Within r2SCAN meta-GGA, orthorhombic Sc3Ag4Ge2Si2 in Immm is found to have an atomic volume of 18.0 A^3/atom.